| Crystal | Symmetry | System | observed | Functional | Remark | Result |
|---|---|---|---|---|---|---|
| PdScSi2 | #63 | - | - | r2SCAN | metallic, and in good metals electrons carry most of the heat | B/G 2.24; longitudinal sound velocity vL 6.33 km/s; transverse speed of sound 3.35 km/s; Debye velocity 3.74 km/s; Debye temperature TD 438 K; κ_min 1.1 W m⁻¹ K⁻¹ |
| Sn2Ca6NF | #225 | - | - | r2SCAN | - | cell volume per atom 23.4 Å^3/atom |
| trigonal TiSe2 (0001) on a monoclinic ZnSiO3 (010) substrate | - | - | - | r2SCAN+rVV10 with HSE06 band edges | this method failed a lab check: a barrier's change between two metals on one substrate | Ec − EF at the interface 2.89 eV; EF − Ev at the interface 2.66 eV |
| Ti2Ca2BaH14 | #139 | - | - | r2SCAN | - | formation energy per atom -0.58 eV atom⁻¹ |
| MnNbTi2 | #123 | - | - | r2SCAN | - | shortest Ti–Mn distance 2.54 Å; shortest Ti–Nb distance 2.93 Å |
| ZnAlON | Pca21 | electrons | - | r2SCAN + SOC | - | S (300 K, doping 1e+18 cm⁻³) -332 μV/K; S (300 K, doping 1e+19 cm⁻³) -151 μV/K; S (300 K, doping 1e+20 cm⁻³) -42 μV/K |
| hauerite (MnS2) | Pa-3 | - | formation enthalpy = -53.5 kcal/mol (298 K) | PBEsol | - | formation energy per atom -0.57 eV atom⁻¹ |
| V2BiRb3O8 | #164 | - | - | r2SCAN | - | principal component of the electric field gradient at the bismuth site 1.97 ×10²¹ V/m²; electric field gradient asymmetry η at the bismuth nucleus 0.00; size of the Bi NMR quadrupolar coupling CQ 20.1 MHz; highest zero-field quadrupole resonance frequency of the Bi nuclei 3.36 MHz; principal component of the electric field gradient at the vanadium site -2.44 ×10²¹ V/m²; electric field gradient asymmetry η at the vanadium nucleus 0.00 |
| Nb3Te0.75Bi0.25 | #223 | statistically disordered mixed crystal | - | r2SCAN | - | formation energy per atom -0.19 eV atom⁻¹ |
| Sn2CaAs2 | #166 | - | - | r2SCAN+rVV10 | - | reflectivity for light of wavelength 450 nm 54 %; reflectivity for light of wavelength 550 nm 46 %; reflectivity for light of wavelength 633 nm 45 %; reflectivity for light of wavelength 650 nm 45 % |
| ZrNpCaO6 | #163 | - | - | r2SCAN | - | saturation magnetisation μ_0M_s 0.089 T |
| In6IrSb2 | #189 | - | - | r2SCAN+rVV10 | - | absorptive part of the interband relative permittivity at 3 eV 17; absorptive part of the interband relative permittivity at 5 eV 5.5 |
| AgScF4 | #14 | (010) face, slab thickness = 12.9 Å | - | HSE06 | - | valence band maximum below the vacuum level 7.95 eV |
| In2O3 | Ia-3 | B migration by the interstitial mechanism, bixbyite, charge +3 | - | HSE06 | - | ΔEm for 3D migration 1.91 eV |
| NiSrK2N6O12 | #202 | Sr_K^×, 44-atom supercell | - | DD-RSH-CAM | - | calculated largest gap near EF 3.719 eV; calculated highest occupied to lowest unoccupied eigenvalue gap 0.000 eV; net magnetic moment of the simulation cell (spin only) 3 μ_B; largest local spin magnetic moment μ_spin 1.764 μ_B |
| SnNi4La | #65 | - | - | r2SCAN | - | G 52.7 GPa; Young's modulus of elasticity 139 GPa; Poisson coefficient 0.32; ρ 8.60 g/cm^3; incompressibility K 132 GPa; AU 0.70 |